Simulation summary

- Mg4Zn3Ga in P4/mmm: SevenNet-l3i5 (machine-learned potential) lowest zone-centre optic mode frequency (negative when imaginary) 54.24 1/cm
- KCa2TaO5 in Immm: MACE-MPA-0 (machine-learned potential) lowest zone-centre optic mode frequency (negative when imaginary) 83.19 1/cm